{"compound": "Ag6SeSF2", "space_group": "P1, triclinic", "method": "r²SCAN", "electron effective mass along an axis tilted 9 degrees from [1−11] [m0]": 0.29, "electron effective mass along an axis tilted 19 degrees from [11−1] [m0]": 0.42, "electron effective mass along an axis tilted 17 degrees from [1−1−1] [m0]": 0.77}